DFT results

With PBEsol, we obtain for trigonal KIrS2 (P-3m1, trigonal) a conventional cell volume (Z = 1) of 79.68 Å³.